First-principles data

Crystal  Space group  System  Theory  n at 589 nm  Δn(589 nm)
HgGaAsS  R3m, no. 160  gap: own, wavelength: 589, thickness: 500  r2SCAN with independent particles and r2SCAN's gap, at 589 nm  3.58  0.199